{"compound": "SrCaZnP2", "space_group": "Cmc21", "method": "r2SCAN+SOC", "remark": "The undoped crystal's own electrons and holes change the coefficient by 10 μV/K or more up to 10¹⁸ per cm³ at 600 K and up to 10¹⁹ at 900 K, and the second set's often at heavier doping and lower temperature too. Those values hang on the gap, and on giving electrons and holes the same relaxation time. r2SCAN usually makes a gap too narrow. HSE06 gives these bands a gap of 0.99 eV", "undoped conductivity over relaxation time (a, 300 K) [×10¹⁸ per Ω m s]": 3.7e-05, "undoped conductivity over relaxation time (a, 600 K) [×10¹⁸ per Ω m s]": 0.032, "undoped conductivity over relaxation time (a, 900 K) [×10¹⁸ per Ω m s]": 0.37, "undoped conductivity over relaxation time (b, 300 K) [×10¹⁸ per Ω m s]": 5e-06, "undoped conductivity over relaxation time (b, 600 K) [×10¹⁸ per Ω m s]": 0.0040, "undoped conductivity over relaxation time (b, 900 K) [×10¹⁸ per Ω m s]": 0.041}
{"compound": "Ge7Si25", "space_group": "P1, triclinic", "method": "HSE06+SOC", "undoped conductivity over relaxation time (600 K) [×10¹⁸ per Ω m s]": 0.00047, "undoped conductivity over relaxation time (900 K) [×10¹⁸ per Ω m s]": 0.024}
{"compound": "BiMgSbSr2", "space_group": "Cmc21, orthorhombic", "method": "r2SCAN+SOC", "remark": "The undoped crystal's own electrons and holes change the coefficient by 10 μV/K or more up to 10¹⁸ per cm³ at 900 K, and the second set's often at heavier doping and lower temperature too. Those values hang on the gap, and on giving electrons and holes the same relaxation time. r2SCAN usually makes a gap too narrow. HSE06 gives these bands a gap of 0.88 eV", "undoped conductivity over relaxation time (600 K) [×10¹⁸ per Ω m s]": 0.0024, "undoped conductivity over relaxation time (900 K) [×10¹⁸ per Ω m s]": 0.054}
{"compound": "Sb4Se3S3", "space_group": "Pmc21", "method": "r2SCAN+SOC", "remark": "The undoped crystal's own electrons and holes change the coefficient by 10 μV/K or more up to 10¹⁸ per cm³ at 900 K, and the second set's often at heavier doping and lower temperature too. Those values hang on the gap, and on giving electrons and holes the same relaxation time. r2SCAN usually makes a gap too narrow. HSE06 gives these bands a gap of 1.40 eV", "undoped conductivity over relaxation time (a, 600 K) [×10¹⁸ per Ω m s]": 0.00060, "undoped conductivity over relaxation time (a, 900 K) [×10¹⁸ per Ω m s]": 0.036, "undoped conductivity over relaxation time (b, 600 K) [×10¹⁸ per Ω m s]": 0.00020, "undoped conductivity over relaxation time (b, 900 K) [×10¹⁸ per Ω m s]": 0.011, "undoped conductivity over relaxation time (c, 600 K) [×10¹⁸ per Ω m s]": 2.5e-05, "undoped conductivity over relaxation time (c, 900 K) [×10¹⁸ per Ω m s]": 0.0015}